First-principles data

Sr3Cr4O12 (Im-3m), double counting: following, bands: r2scan, kelvin: 600
functional: r2SCAN+DMFT at 600 K
proportion of states on the magnetic ions at the poorer edge of the DMFT band gap, defined as 0 if the gap is absent or set by a broad band: 0.00 %

MnZn2As2 (R-3m), u: 5.4, double counting: fixed, bands: r2scan, kelvin: 600
functional: r2SCAN+DMFT at 600 K with U = 5.4 eV and a fixed double counting
proportion of states on the magnetic ions at the poorer edge of the DMFT band gap, defined as 0 if the gap is absent or set by a broad band: 0.00 %

Fe4Al3 (I4/mmm)
functional: r2SCAN+DMFT at 600 K with a fixed double counting
proportion of states on the magnetic ions at the poorer edge of the DMFT band gap, defined as 0 if the gap is absent or set by a broad band: 0.00 %

V3Mn4Ga (Im-3m), double counting: fixed, bands: pbesol, kelvin: 600
functional: PBEsol+DMFT at 600 K with a fixed double counting
proportion of states on the magnetic ions at the poorer edge of the DMFT band gap, defined as 0 if the gap is absent or set by a broad band: 0.00 %

CoNi3 (Pmma), double counting: fixed, kelvin: 600
functional: r2SCAN+DMFT at 600 K with a fixed double counting
proportion of states on the magnetic ions at the poorer edge of the DMFT band gap, defined as 0 if the gap is absent or set by a broad band: 0.00 %

TcO3 (P6/mmm)
functional: PBEsol+DMFT at 600 K
proportion of states on the magnetic ions at the poorer edge of the DMFT band gap, defined as 0 if the gap is absent or set by a broad band: 0.00 %

AcVGe3 (P63/mmc), double counting: fixed, bands: r2scan, kelvin: 600
functional: r2SCAN+DMFT at 600 K with a fixed double counting
proportion of states on the magnetic ions at the poorer edge of the DMFT band gap, defined as 0 if the gap is absent or set by a broad band: 0.00 %

Co6RhPt (P-6m2)
functional: PBEsol+DMFT at 600 K with a fixed double counting
proportion of states on the magnetic ions at the poorer edge of the DMFT band gap, defined as 0 if the gap is absent or set by a broad band: 0.00 %